First-principles data

r²SCAN+rVV10 gives a cubic GaP(110)/cubic Ca3SnO(110) stack a separation work of 1.12 J/m^2, a shortest nearest-neighbour distance across the interface of 2.73 Å and an interfacial dipole of 2.10 eV.

vdW-DF-cx predicts that La2Y3Pd2 (P-1) has a mean density of states in a window of roughly ±0.4 eV centred on E_F of 1.144 states/eV per atom.

r2SCAN meta-GGA predicts that intermetallic HfZr8 (I4/mmm, no. 139) has a DOS at the Fermi level (SOC included) of 1.44 per eV per atom and a SOC-corrected cohesive energy of 5.57 eV per atom.

r2SCAN meta-GGA gives Fr3NaO8 (I-42m, no. 121) an n-type DOS effective mass of 10 m₀, an effective conduction band density of states (300 K) of 8.5e+20 per cm³, an energy separation to the next conduction band of the same spin of 0.05 eV, a DOS effective mass m*_DOS (holes) of 27 m₀, a valence band effective density of states N_v at room temperature of 3.4e+21 per cm³ and an energy separation to the next valence band of the same spin of 0.00 eV.

r2SCAN meta-GGA gives the 155Gd Mössbauer parameters of intermetallic GdV6Sn6 (P6/mmm, no. 191) a gadolinium isomer shift δ_IS (rel. to source in SmPd3 matrix) of 0.55 mm/s, a Gd quadrupole coupling constant of 1.13 mm/s, a principal component of the electric field gradient at the gadolinium site of 2.57 ×10²¹ V/m² and an EFG asymmetry parameter η at the Gd site of 0.12.

r²SCAN+U+rVV10 shifted to the HSE06 gap predicts that K2LiCrCl6 (potassium lithium chromium chloride) (P-3m1, no. 164) has an optical absorption edge at 1 μm⁻¹ (direct transitions only) of 4.36 eV, a theoretical optical absorption onset relative to E_g of 0.26 eV, an optical absorption edge at 10 μm⁻¹ (direct transitions only) of 4.62 eV, a direct absorption coefficient at 589 nm of 0.00 per μm and an ideal solar cell efficiency for a 0.5 μm thick absorber with direct absorption only of 0.0 %.

r2SCAN meta-GGA gives Ca8Rh2Ge (calcium rhodium germanide) (Cm, no. 8) an E_form of -0.31 eV per atom.

HSE06 hybrid DFT gives UMo2O8 (uranium molybdenum oxide) (Pban, no. 50) a theoretical min. direct gap of 1.36 eV.

r²SCAN+rVV10 gives CuIn3P2S2 (P-4m2) an aa component of the lattice thermal conductivity tensor at room temperature (BTE with r2SCAN force constants) of 9.85 W m-1 K-1, a lattice thermal conductivity along the b axis at room temperature (BTE, r2SCAN) of 9.85 W m-1 K-1, a lattice thermal conductivity along the c axis at room temperature (BTE, r2SCAN) of 7.50 W m-1 K-1, a r2SCAN BTE mean free path Λ_50 at 50% thermal conductivity accumulation at room temperature of 151.9 nm, a lattice contribution to the thermal conductivity at room temperature (directional average, single isotope per element, r2SCAN + BTE) of 9.10 W m-1 K-1 and a four-phonon scattering fraction for heat-carrying modes at room temperature from the Boltzmann transport equation with r2SCAN of 18.9 %.

r2SCAN meta-GGA predicts that Hf2MoB2 (hafnium molybdenum boride) (P4/mbm, no. 127) has a principal component of the electric field gradient at the hafnium site of -3.59 ×10²¹ V/m², an EFG asymmetry parameter η at the Hf site of 0.92, a magnitude of C_Q(Hf) of 293 MHz, a Hf NQR frequency ν_NQR (highest line) of 57.0 MHz, a principal component of the electric field gradient at the molybdenum site of 8.75 ×10²¹ V/m² and an EFG asymmetry parameter η at the Mo site of 0.00.

r2SCAN meta-GGA predicts that intermetallic La4GaAl3 (Pmm2, no. 25) has a cohesive energy of 4.15 eV per atom and a mass per unit volume of 4.99 g cm⁻³.

r2SCAN meta-GGA gives HoCuGe (P63mc) a λ of 0.12, a relative contribution of the three lowest phonon branches to λ of 21 %, a T_c (superconducting, no 4f moments) of 0.00 K, a SC transition temperature including gap anisotropy in the absence of 4f moments of 0.00 K, a γ (with electron-phonon mass enhancement) of 1.0 mJ/(K² mol of formula units) and a N_↑(E_F) + N_↓(E_F) of 0.13 per eV per atom.